r²SCAN predicts that InGa3Sb4 [P-43m] has a magnetic moment of 0.00 μB per formula unit.
r²SCAN predicts that La3NiO6 [Cmc21] (remark: another spin order may be lower) has a magnetic moment of 3.0 μB per formula unit.
HSE06 gives 1T-manganese diselenide a magnetic moment of 3.00 μB per formula unit.
PBE gives SrNiCd [Pnma, No. 62] a magnetic moment of 0.00 μB per formula unit.
HSEsol predicts that NaAg7Mg16Al8Te32 [I-42m] has a magnetic moment of 0.00 μB per formula unit.
PBE gives Ba$_{2}$CrMoF$_{6}$ [I4/mmm, No. 139] a magnetic moment of 0.00 μB per formula unit.
PBEsol+SOC predicts that VRhCoPt [Pmmm, No. 47] has a magnetic moment of 0.58 μB per formula unit.
r²SCAN gives TiNb5GeSb [Pmm2] a magnetic moment of 0.00 μB per formula unit.
r2SCAN+U predicts that Sr$_{3}$NiO$_{5}$ [Pnma, No. 62] has a magnetic moment of 0.00 μB per formula unit.
r²SCAN predicts that CsNiP$_{3}$O$_{9}$ [P$\bar{6}$c2, No. 188] (remark: another spin order may be lower) has a magnetic moment of 2.00 μB per formula unit.
r2SCAN+rVV10 predicts that Ba$_{3}$Cd$_{2}$As$_{2}$F$_{4}$ [I4/mmm, No. 139] has a magnetic moment of 0.00 μB per formula unit.
PBE gives LiNi2InF8 [I422] (remark: another spin order may be lower) a magnetic moment of 4.00 μB per formula unit.
HSE06 predicts that Fe3GaO6 [P3] has a magnetic moment of 1.67 μB per formula unit.
PBE predicts that Li$_{3}$Mn$_{4}$Co$_{5}$Ge$_{4}$ [P$\bar{4}$3m, No. 215] has a magnetic moment of 14.50 μB per formula unit.
r2SCAN+rVV10 gives ZrCd$_{7}$Zn$_{8}$Sn$_{16}$Sb$_{32}$ [P$\bar{4}$, No. 81] (remark: the magnetic order is undecided) a magnetic moment of 0.00 μB per formula unit.
PBEsol predicts that Nb$_{7}$C$_{6}$ [R$\bar{3}$, No. 148] has a magnetic moment of 0.00 μB per formula unit.
r²SCAN predicts that K$_{2}$Cu$_{5}$Te$_{5}$ [Cmcm, No. 63] has a magnetic moment of 0.00 μB per formula unit.
vdW-DF2 gives Ca$_{2}$CoPdZn [Imm2, No. 44] a magnetic moment of 0.15 μB per formula unit.
r2SCANh predicts that MgSnP$_{2}$ [P$\bar{4}$m2, No. 115] has a magnetic moment of 0.00 μB per formula unit.
r²SCAN gives Y$_{2}$Fe$_{3}$Co [R$\bar{3}$m, No. 166] a magnetic moment of 6.86 μB per formula unit.
r²SCAN predicts that FeRh$_{3}$ [I4/mmm, No. 139] has a magnetic moment of 0.00 μB per formula unit.
r2SCAN+rVV10 gives TlTaCl$_{6}$ [C2/c, No. 15] a magnetic moment of 0.00 μB per formula unit.
r²SCAN gives Ru$_{8}$Al$_{3}$Ge$_{4}$Si$_{3}$ [R$\bar{3}$m, No. 166] a magnetic moment of 0.00 μB per formula unit.
r²SCAN predicts that CsLiY$_{2}$O$_{4}$ [P2/m, No. 10] has a magnetic moment of 0.00 μB per formula unit.
r²SCAN gives CaCu$_{2}$S$_{2}$ [P$\bar{3}$m1, No. 164] a magnetic moment of 0.00 μB per formula unit.
r2SCAN+U gives brownmillerite-type Ca$_{2}$MnFeO$_{5}$ a magnetic moment of 0.00 μB per formula unit.
r²SCAN predicts that Mg$_{2}$Zn$_{5}$AlOF$_{15}$ [Pmm2, No. 25] has a magnetic moment of 0.00 μB per formula unit.
r²SCAN predicts that RuOF$_{2}$ [Cmmm, No. 65] has a magnetic moment of 0.00 μB per formula unit.
HSE06 gives CoSi [R-3m] (remark: another spin order may be lower) a magnetic moment of 0.96 μB per formula unit.
r²SCAN predicts that VIrPd$_{2}$ [Amm2, No. 38] has a magnetic moment of 0.00 μB per formula unit.
r²SCAN gives MgRh$_{4}$ZnBi$_{2}$ [P4/mmm, No. 123] a magnetic moment of 0.00 μB per formula unit.
HSE06 gives BaCu$_{2}$O$_{2}$ [I4$_{1}$/amd, No. 141] a magnetic moment of 0.00 μB per formula unit.